K$_{2}$HgTe$_{2}$ in Ibam; r2SCAN+rVV10; conventional cell volume 751.8 Å³; number of atoms in the cell 20; volume per atom 37.59 Å³